With HSE06 with spin-orbit coupling, on the junction's k-mesh, we obtain for ordered In0.125Ga0.875N in #8 a computed bandgap of the junction crystal including SOC of 2.69 eV.